Calculations on Zr2Ni3CuAl2 in P3m1, no. 156 with DFT-r2SCAN yield an elastic tensor component C11 of 270 GPa, an elastic tensor component C12 of 107 GPa, an elastic tensor component C13 of 95.8 GPa, an elastic tensor component C33 of 255 GPa, an elastic tensor component C44 of 65.8 GPa and an elastic tensor component C14 of 2.5 GPa.
With SevenNet-0 (machine-learned potential), we obtain for a Bi substitutional on Se (next to 1 Se) in lanthanum diselenide in P21/c, no. 14 (1 in 16) (remark: doubtful) a substitutional energy of 1.16 eV.
With DFT-HSE06, we obtain for N on Se's site in MgZn3Se4 in I-42m (remark: further charges may be stable) a (-/0) thermodynamic transition level above the valence band edge of 0.03 eV and a (-/0) thermodynamic transition level below the conduction band edge of 2.65 eV.
With DFT-r2SCAN, we obtain for the (111) surface of AgAuP3 in C2/m (ending in Ag over P and, on the other side, ending in P over P and Au) an avg. surface energy γ_s of 0.62 J/m2 and an average tensile surface stress (τ_11 + τ_22)/2 of 0.5 N/m.
Calculations on Ca3EuN2I2 in Pm, no. 6 with DFT-r2SCAN yield a Eu atomic magnetic moment μ(Eu) of 6.67 Bohr magnetons.
Calculations on BZT (barium zinc tantalate) with DFT-r2SCAN yield a volume per atom of 13.7 Å³ per atom.
With r2SCAN with HSE06 band edges, we obtain for a Li substitutional on Mg in magnesium pyrosulfate in P-1, no. 2 (site 1a at 0 0 0, in the growth that favours it most) (remark: further charges may be stable) a formation energy (E_F = E_g/2) of -0.99 eV.
With r2SCAN+rVV10, we obtain for RbVP2S7 in C2, no. 5 (remark: without LO-TO splitting) a highest phonon wavenumber at q = 0 (without LO–TO splitting) of 599 1/cm.
Calculations on HfNbMoZn in P4mm, no. 99 with DFT-r2SCAN yield an elastic tensor component C11 of 248 GPa, an elastic tensor component C12 of 133 GPa, an elastic tensor component C13 of 108 GPa, an elastic tensor component C33 of 210 GPa, an elastic tensor component C44 of 40.4 GPa and an elastic tensor component C66 of 47.3 GPa.
With r2SCAN+rVV10, we obtain for PtAs2(110) [Pa-3]/MoSe2(0001) [P63/mmc] a separation work of 0.334 J/m2, a shortest nearest-neighbour distance across the interface of 3.05 angstrom and an interface dipole Δ of 0.0141 eV.
With DFT-r2SCAN, we obtain for Ba3Mg4Zn4 in Immm, no. 71 a small-sphere absorption in water over the 400–700 nm range of 22 μm²/μm³ and a small-sphere absorption in water over the 700–1350 nm range of 5.4 μm²/μm³.
With DFT-r2SCAN, we obtain for Ta2TiSi2C5 in P3m1, no. 156 (-4.5% biaxial strain in the (11-20) plane) an out-of-plane strain ε_⊥ for the (11-20) orientation of 4.783 %.